{"compound": "2H-moly disulfide", "system": "cobalt at an interstitial site", "method": "HSE06", "remark": "further charges may be stable", "(+/0) thermodynamic transition level above the valence band edge [eV]": 1.19, "(+/0) thermodynamic transition level below the conduction band edge [eV]": 0.26, "(0/-) thermodynamic transition level above the valence band edge [eV]": 1.32, "(0/-) thermodynamic transition level below the conduction band edge [eV]": 0.13}